wurtzite beryllium sulfide | HSE | theoretical smallest direct band-gap energy Eg,dir 6.24 eV | crystal density 2.38 g/cc | energy relative to competing phases 7 meV atom⁻¹ [expt.: BeS (ZnS type, F-43m): density = 2.36 g/cm³]
rhombohedral Ba2Sr(PO4)2 [R-3m, rhombohedral] | HSE | theoretical smallest direct band-gap energy Eg,dir 7.21 eV | theoretical SOC-corrected band gap 7.16 eV
monoclinic Tc2Cl8F [C2/m, monoclinic] | HSE | theoretical smallest direct band-gap energy Eg,dir 0.39 eV
triclinic C12H32Br2CuO10 [P-1, triclinic] | HSE | theoretical smallest direct band-gap energy Eg,dir 3.42 eV
rhombohedral K4MgBr6 [R-3c, rhombohedral] | HSE | theoretical smallest direct band-gap energy Eg,dir 5.44 eV
monoclinic Rb3PuO4(OH)2·H2O [P2_1/c, monoclinic] | r²SCAN | theoretical smallest direct band-gap energy Eg,dir 2.39 eV | theoretical SOC-corrected band gap 1.89 eV
triclinic C24H36N2NiO8 [P1, triclinic] | r²SCAN+rVV10 | theoretical smallest direct band-gap energy Eg,dir 3.46 eV
orthorhombic LuBi2Cu3O3Se3 [Pmmn, orthorhombic] | HSE | theoretical smallest direct band-gap energy Eg,dir 1.85 eV | theoretical SOC-corrected band gap 1.34 eV
rhombohedral Ba2La2NiTe2O12 [R-3, rhombohedral] | HSE | theoretical smallest direct band-gap energy Eg,dir 4.64 eV | theoretical SOC-corrected band gap 4.64 eV
tetragonal InSn2I5 [I4/mcm, tetragonal] | r²SCAN+rVV10 | theoretical smallest direct band-gap energy Eg,dir 1.59 eV
orthorhombic Ba2InAsS5 [Cmc2_1, orthorhombic] | HSE | theoretical smallest direct band-gap energy Eg,dir 2.57 eV | theoretical SOC-corrected band gap 1.96 eV
SrPbU2O8 [R-3m] | r²SCAN | theoretical smallest direct band-gap energy Eg,dir 2.22 eV | theoretical SOC-corrected band gap 1.78 eV
triclinic GaTeSe2 [P1, triclinic] | r²SCAN+rVV10 | theoretical smallest direct band-gap energy Eg,dir 1.09 eV | theoretical SOC-corrected band gap 0.88 eV
trigonal RbNaCeF6 [P-31c, trigonal] | HSE | theoretical smallest direct band-gap energy Eg,dir 5.52 eV | theoretical SOC-corrected band gap 5.37 eV | theoretical Eg^dir (with SOC) 5.37 eV
Mg3AsP [P3m1] | HSE | theoretical smallest direct band-gap energy Eg,dir 2.20 eV
hexagonal Sr3Ca3As4P2 [P-62m, hexagonal] | GW (G₀W₀@r²SCAN) | theoretical smallest direct band-gap energy Eg,dir 2.01 eV | quasiparticle weight at the valence band maximum 0.77 | CBM quasiparticle weight Z 0.78 | theoretical SOC-corrected band gap 1.05 eV | theoretical Eg^dir (with SOC) 1.95 eV
Cs2CeS2Br2 [I4/mmm] | r²SCAN+rVV10 | theoretical smallest direct band-gap energy Eg,dir 0.62 eV
orthorhombic lanthanum ferrite [Pnma, orthorhombic] | HSE06+D3 | theoretical smallest direct band-gap energy Eg,dir 3.64 eV
CsFeInH6 [P312] | HSE | theoretical smallest direct band-gap energy Eg,dir 3.18 eV | theoretical SOC-corrected band gap 2.96 eV
orthorhombic CsMgSbTe3 [Cmc2_1, orthorhombic] | HSE | theoretical smallest direct band-gap energy Eg,dir 1.14 eV | theoretical SOC-corrected band gap 0.90 eV | theoretical Eg^dir (with SOC) 1.06 eV
Cs2SnBrCl3 [I4mm] | HSE | theoretical smallest direct band-gap energy Eg,dir 1.98 eV | theoretical SOC-corrected band gap 1.80 eV | theoretical Eg^dir (with SOC) 1.80 eV
triclinic CsPb2InBr8 [P-1, triclinic] | r²SCAN+rVV10 | theoretical smallest direct band-gap energy Eg,dir 2.90 eV | theoretical SOC-corrected band gap 2.84 eV
rhombohedral neodymium aluminum borate [R32, rhombohedral] | HSE (remark: 4f levels left out) | theoretical smallest direct band-gap energy Eg,dir 7.22 eV
monoclinic Cu3GeBr2F6 [C2/m, monoclinic] | HSE | theoretical smallest direct band-gap energy Eg,dir 0.16 eV